First-principles data

Cl6 Cs2 Li1 Sc1 [R-3m], vacant Li site (VLi) / DD-RSH-CAM (remark: further charges may be stable) / trap level E_t − E_v (+1/-1): 1.72 eV / trap depth E_c − E_t (+1/-1): 6.05 eV
Hf7 Lu1 Os8 [Pm-3m], spin-orbit: if heavy / Ziman's formula (on r2SCAN's electron-phonon coupling, with PBEsol's spin-orbit correction) / d ln ρ_e-ph/dT at T = 300 K (r2SCAN, SOC-corrected where applicable): 0.357 % per K